formula	symmetry	method	bulk modulus [GPa]
TmNb<sub>2</sub>B<sub>6</sub>	P6/mmm, No. 191	r2SCAN	254
Ta<sub>4</sub>Fe<sub>7</sub>Ge<sub>6</sub>	Im-3m, No. 229	r2SCAN	169
CuIn<sub>2</sub>PSe<sub>2</sub>	I-4m2, No. 119	r2SCAN	63
Hf<sub>2</sub>AuIn	P4/mmm, No. 123	r2SCAN	125
ZnGa2SSe3	P1	PET-OMat-S+D3(BJ) (machine-learned potential)	44
ZrMnGe<sub>2</sub>	Pbam, No. 55	r2SCAN	91
MgTiMo(PO<sub>4</sub>)<sub>3</sub>	R3c, No. 161	r2SCAN+U	129
NiAs<sub>2</sub>O<sub>6</sub>	P-31m, No. 162	r2SCAN+U	175
BaZn<sub>2</sub>(BO<sub>3</sub>)<sub>2</sub>	P-1, No. 2	r2SCAN	79
NbPd2Zn3	P4/mmm	r2SCAN	159
Mn2ZrF8	I-4	r2SCAN+U	89
BaB<sub>4</sub>S<sub>7</sub>	Pmn2<sub>1</sub>, No. 31	r2SCAN	70
CuSn<sub>4</sub>S<sub>8</sub>	F-43m, No. 216	r2SCAN	58
In<sub>3</sub>Se<sub>4</sub>	C2/m, No. 12	r2SCAN+rVV10	48
Ca6Ag3Si5	Cm	r2SCAN	58
ZrTi<sub>3</sub>Cr<sub>2</sub>Mn<sub>3</sub>Fe<sub>3</sub>	P3m1, No. 156	r2SCAN	119